CsNa2TlCl4 in P2/m; r²SCAN; ⟨d_NN⟩ (Na site, 6-fold coordination) 2.888 Å